Computed values

Mn5ZnGa2 [I4/mmm]
functional: r2SCAN meta-GGA
net moment: 0.00 μB/formula unit